{"compound": "PdSnBi", "space_group": "F-43m", "method": "r2SCAN+rVV10", "Pd–Bi nearest-neighbor distance [Å]": 2.87, "Pd–Sn nearest-neighbor distance [Å]": 2.87}
{"compound": "C7H5FO2", "space_group": "P21/c", "method": "r2SCAN+rVV10", "formation enthalpy [eV/atom]": -0.44}
{"compound": "BaMg2S3", "space_group": "Immm", "method": "DD-RSH-CAM", "calculated direct band gap [eV]": 3.887}
{"compound": "Ge3Te2Se", "space_group": "P-3m1", "method": "r2SCAN+rVV10", "ΔE(VB1–VB2) [eV]": 1.14}
{"compound": "InO8V2Y", "space_group": "I-4m2", "method": "DFT (r2SCAN)", "remark": "signs depend on the cell's orientation", "linear electro-optic coefficient r13 [pm/V]": 1.29, "linear electro-optic coefficient r51 [pm/V]": -0.27}
{"compound": "Ba2InTaO6 (barium indium tantalate)", "space_group": "Fm-3m", "system": "Co-on-Ta substitution (CoTa), defect formation energy minimized over growth conditions", "method": "r2SCAN with HSE06 band edges", "E_f(q = -3, E_F = E_VBM) [eV]": 8.82, "E_f(q = -4, E_F = E_VBM) [eV]": 14.51}
{"compound": "Fe2Ni9Sn", "space_group": "P4/mmm", "method": "DFT (r2SCAN)", "ρλ figure of merit along the worst transport axis [×10⁻¹⁶ Ω m²]": 20.1, "spin polarization P of the electric current [%]": 71}
{"compound": "C16H26Cu2N4O12", "space_group": "P-1", "method": "r2SCAN+rVV10", "bulk elastic modulus [GPa]": 20}
{"compound": "half-Heusler GeIrNb", "space_group": "F-43m", "system": "p-type conduction", "method": "r2SCAN + SOC", "remark": "The undoped crystal's own electrons and holes change the coefficient by 10 μV/K or more up to 10¹⁹ per cm³ at 900 K, and the second set's often at heavier doping and lower temperature too. Those values hang on the gap, and on giving electrons and holes the same relaxation time. HSE06 gives these bands a gap of 1.27 eV", "max. power factor/τ (T = 300 K) [×10¹⁰ W/(m K² s)]": 34, "max. power factor/τ (T = 600 K) [×10¹⁰ W/(m K² s)]": 99, "max. power factor/τ (T = 900 K) [×10¹⁰ W/(m K² s)]": 160}
{"compound": "B2Cr3W", "space_group": "Fmm2", "method": "DFT (r2SCAN)", "400–700 nm absorption cross section per volume of a sphere in water in the small-particle limit [μm²/μm³]": 10, "700–1350 nm absorption cross section per volume of a sphere in water in the small-particle limit [μm²/μm³]": 4.0}
{"compound": "GaAl4BAs6", "space_group": "P3m1", "method": "revPBE0", "volume [Å^3/atom]": 21.5}
{"compound": "Au3Ni2Zn4", "space_group": "C2/m", "method": "DFT (r2SCAN)", "Au–Zn nearest-neighbor distance [Å]": 2.59, "Ni–Zn nearest-neighbor distance [Å]": 2.60}
{"compound": "CrHfKS4", "space_group": "P2/m", "method": "DFT (r2SCAN)", "Bader volume averaged over K sites [Å^3]": 21.8, "Bader volume averaged over Cr sites [Å^3]": 9.9, "Bader volume averaged over Hf sites [Å^3]": 12.0, "Bader volume averaged over S sites [Å^3]": 28.9}
{"compound": "FeSn2(BO3)2", "space_group": "C2/m", "system": "at 300 K", "method": "r2SCAN+U+rVV10", "κ_lat (a axis) [W m-1 K-1]": 2.9, "lattice thermal conductivity along [010] [W m-1 K-1]": 3.0, "κ_lat (c axis) [W m-1 K-1]": 1.5}
{"compound": "InTa4Te6Se2", "space_group": "Imm2", "method": "hybrid DFT (HSE06)", "max. abs. magnetic moment per Ta atom (within atomic spheres) [μ_B]": 0.19}
{"compound": "LaRuGa5", "space_group": "P4/mmm", "method": "DFT-PBEsol", "lowest zone-center optical phonon frequency (negative if imaginary) [cm^-1]": 70.75, "phonon-limited in-plane resistivity ρ_ab at 300 K [μΩ-cm]": 20.78, "e-ph resistivity at 300 K (I ∥ c) [μΩ-cm]": 23.58, "EPC constant λ": 0.432, "electronic MFP λ_e (T = 300 K) [nm]": 7.199}
{"compound": "tetragonal LaVO4", "space_group": "I41/amd", "system": "+2% uniaxial strain along [001]", "method": "DFT-PBEsol", "lowest zone-center optical phonon frequency (negative if imaginary) [cm^-1]": 84.14, "Tr(κ_L)/3 at 300 K [W m-1 K-1]": 6.685, "κ_ph(300 K) perpendicular to the c axis [W m-1 K-1]": 6.078, "phonon thermal conductivity along the c-axis at 300 K [W m-1 K-1]": 7.898, "isotropic average of the lattice thermal conductivity tensor at 300 K in the absence of isotopic disorder [W m-1 K-1]": 6.690}
{"compound": "Mn(SCN)2 (manganese thiocyanate)", "space_group": "C2/m", "method": "r2SCAN+rVV10", "remark": "without LO-TO splitting", "ω_max(Γ) [cm^-1]": 2141}
{"compound": "AgGaHg2Se4", "space_group": "I-42m", "method": "hybrid DFT (HSE06)", "calculated direct band gap [eV]": 0.56}
{"compound": "wurtzite boron phosphide", "space_group": "P6_3mc", "system": "Si-on-B substitution (SiB)", "method": "r2SCAN with HSE06 band edges", "(+1/0) level relative to the valence band maximum [eV]": 1.65, "(+1/0) level's depth below the conduction band minimum [eV]": 0.06}
{"compound": "Y2PdSi", "space_group": "Amm2", "method": "DFT (r2SCAN)", "Pd–Si nearest-neighbor distance [Å]": 2.67, "Y–Si nearest-neighbor distance [Å]": 2.97, "Y–Pd nearest-neighbor distance [Å]": 2.98}
{"compound": "BaTiSe3", "space_group": "P63/mmc", "system": "neutral Ba vacancy, Ba-rich", "method": "r2SCAN+rVV10", "remark": "Another defect let the crystal relax to a form that is 11 meV per atom lower, so the crystal is unstable at 0 K, and these numbers are for the undistorted form", "defect formation energy without geometry optimisation [eV]": 6.63, "net magnetic moment change Δμ [μ_B]": 0.0}
{"compound": "Cr2NiO6Ti", "space_group": "R3", "method": "r2SCAN+U", "energy above the hull (EAH) [meV per atom]": 16, "density ρ [g/cm3]": 5.14}
{"compound": "AlBa2BiO6", "space_group": "P6_3mc", "method": "DFT (r2SCAN)", "remark": "no self-trapped carrier was found", "electron self-trapping energy [eV]": 0.00}